r2SCAN run on KYb3F10 (Fm-3m) finished: size of the spin moment per ytterbium atom with spin-orbit interaction included = 0.89 μB, total m_s (with SOC) = 2.75 μB per formula unit
r²SCAN+rVV10 run on Ca2NiGa (R3m, rhombohedral) finished: volume = 26.8 Å^3/atom
r²SCAN+rVV10 run on Na2TeI6 (R-3) finished: theoretical minimum direct band gap = 2.25 eV, theoretical band gap with SOC = 1.76 eV
r2SCAN run on Sc2Rh5CuB2 (P4/mbm) finished: average Sc Bader charge = 1.65 e, average Rh Bader charge = -0.62 e, average Cu Bader charge = 0.02 e, average B Bader charge = -0.11 e
HSE06 run on Sr2LuTaN4 (P2/c, monoclinic) finished: net spin moment = 0.00 μ_B/atom
PBEsol run on ordered Ta0.5Nb2.5V2 (Amm2, orthorhombic) finished: K_0 = 187 GPa
r2SCAN run on AgTa(PO4)2 (C2/m), Ag 3d core level, reference: silver, in space group 225 finished: binding energy E_B (E_VBM = 0) = 366.99 eV, core-level ΔE_b = -1.31 eV, initial-state term of the binding energy shift ΔE_B = -3.55 eV, relaxation contribution to the binding energy shift = 2.24 eV
r²SCAN with HSE06's shift run on glassy (SnO₂)₀.₃₆₆(ZnO)₀.₃₁₂(HfO₂)₀.₂₄₇(Ga₂O₃)₀.₀₇₅ (remark: a learned potential made the glass) finished: refractive index at a wavelength of 633 nm = 2.022